Simulation summary

crystal; space group; theory; lowest optical phonon at the zone centre (negative if imaginary) [cm⁻¹]
cubic LiTiPtTl; F-43m; MACE-MPA-0 (machine-learned potential); 136.3
tetragonal CoAlCu; I4mm; MACE-MPA-0 (machine-learned potential); 178.0